Simulation summary

crystal, symmetry, case, method, third- to second-order force ratio F3/F2 in percent at classical thermal displacements, percentage share of four-phonon interactions in the scattering of heat-conducting phonons, tunnelling contribution as a percentage of thermal conductivity
ZnV2O6, P-1, at 300 K, r²SCAN, 15, 8, 19